Simulation summary

Zn3S2Se (space group Cm) was studied in GLLB-SC, where its calculated smallest direct gap equals 3.038 eV. KCrSe2 (space group R-3m) was studied in r²SCAN, averaged at 300 K, where its mean hole mass equals 1.78 mₑ. Within the learned potential PET-OMATPES, at its own relaxed structure and not DFT's, BeCoTh (space group No. 189) is found to have a volume in a learned potential, at its own relaxed structure of 16.77 Å³ per atom, a formation energy in a learned potential, at its own relaxed structures of -0.090 eV per atom and an energy above rivals in a learned potential, at its own relaxed structures of 118 meV per atom. B2 GaCo (space group No. 221) (on the lattice of CoAl) was studied in PBE, where its net magnetic moment equals 0.1 μB/atom.